Formula; Space group; Functional; Result
Li8N2Se; I41md; DFT-r2SCAN; "ordinary index of refraction no (E ⊥ c) 2.228; refractive index for polarisation parallel to the c-axis 2.234"
kagome FeSn; P6/mmm; DFT-r2SCAN; "Fe 3d partial density of states at the Fermi level per eV per Fe atom 0.48; Sn 5s partial density of states at the Fermi level per eV per Sn atom 0.062; Sn 5p partial density of states at the Fermi level per eV per Sn atom 0.30"